DFT results

cubic Au (space group Fm-3m) was studied in r2SCAN meta-GGA, where its compression modulus equals 155 GPa. In the lab, it shows a bulk modulus of 173 GPa (fcc, 293 K, adiabatic, from elastic moduli).
zinc-blende GaSb was studied in DFT (PBEsol), where its compression modulus equals 52 GPa. Experimentally, it has a bulk modulus of 57.92 GPa.